According to PBEsol, HfNiPtPd (No. 47) (with the lattice vectors of HfRhPtPd) has an electronic density of states near the Fermi level (within about 0.2 eV) of 0.231 states/eV per atom, an average vF of 2.914 10⁵ m/s, a largest local spin magnetic moment μ_spin of 0.000 μ_B, a direction-averaged Drude plasma frequency of 2.481 eV and an orientationally averaged ρλ figure of merit of 47.32 10⁻¹⁶ Ω m².